Calculated properties

With r2SCAN+rVV10, we obtain for Sr2IrBiN [P4/mmm] an energy width ΔE of the hyperbolic window of 0.46 eV and an average interband ε₂ between 800 and 2500 nm of 15.